Simulation summary

Cs-Au compound Cs4Au3 [I-43d] by r2SCAN meta-GGA => volume 45.1 Å³/atom
Zr-Pd-Ag compound Zr8Pd3Ag [P4/mmm] by r2SCAN meta-GGA (remark: metallic, and in good metals electrons carry most of the heat) => bulk over shear modulus 2.55, longitudinal sound speed 4.89 km/s, transverse sound speed 2.48 km/s, mean sound speed 2.78 km/s, Debye temperature 304 K, minimum lattice thermal conductivity 0.74 W/(m K)
KLiMgS2 (potassium lithium magnesium sulfide) [C2/m] by r2SCAN meta-GGA => volume 23.7 Å³/atom
Sc2GaP [Cmcm] by r2SCAN meta-GGA => mean interband ε2 from 800 to 2500 nm 10
Sr5(BO3)3F [Pnma] by HSE06 hybrid DFT => calculated least direct gap 5.97 eV, calculated band gap with spin-orbit coupling 5.97 eV
Y7Cu2Te2 [Imm2] by r2SCAN+rVV10 => bulk modulus 62 GPa
CuNiO2 (copper nickel oxide) [C2/m], +1% (001) biaxial strain by DFT-LDA => net moment 0.24 μB/atom
Li3Sc3HfSe8 (lithium scandium hafnium selenide) [R-3m] by HSE06 hybrid DFT => calculated band gap 1.77 eV
La4Bi2TeSe [P2/m] by r2SCAN+rVV10 => states at the Fermi level per eV per atom of its element (Se 4p) 0.047
Ra2MnSi2O7 [P-421m] by r2SCAN+U => Neel temperature 2.9 K, mean field temperature 5.0 K, Curie Weiss temperature -4.8 K, magnon bandwidth 0.53 meV, fastest magnon speed 0.32 km/s, slowest magnon speed 0.08 km/s
PdB (palladium boride) [P1] by r2SCAN meta-GGA => volume 11.4 Å³/atom
SnTe (tin telluride) [Pnma], tin on the tellurium site (Sn_Te), at the allowed chemical potentials that minimize its formation energy by r2SCAN+rVV10 with HSE06 band edges => formation energy with Fermi level in mid gap 1.25 eV